Simulation summary

Task: estimate the r2SCAN meta-GGA result for a neutral native Y interstitial (Y_i) in rhombohedral yttrium scandium nitride Y3Sc4N7 (R-3m) (42-atom host supercell) (remark: doubtful: a label or description may not fit the structure that was computed).
Answer: max. displacement of host atoms 1.994 Å

Q: What does r2SCAN meta-GGA give for a neutral Ag interstitial in Na2AgP (Cmcm) (32-atom cell)?
A: The max. displacement of host atoms is 0.974 Å.